DFT results

Task: estimate the HSE06 + SOC result for electrons in RbSc5Te8 in C2/m.
Answer: Seebeck coefficient at 300 K (doping 1e+18 per cm³) -537 μV/K, Seebeck coefficient at 300 K (doping 1e+19 per cm³) -342 μV/K, Seebeck coefficient at 300 K (doping 1e+20 per cm³) -164 μV/K and Seebeck coefficient at 300 K (doping 1e+21 per cm³) -42 μV/K